SevenNet-l3i5 (machine-learned potential) run on RbLaRu2O6 (P4/mmm) finished: cell volume V (Z = 1) = 128.6 Å³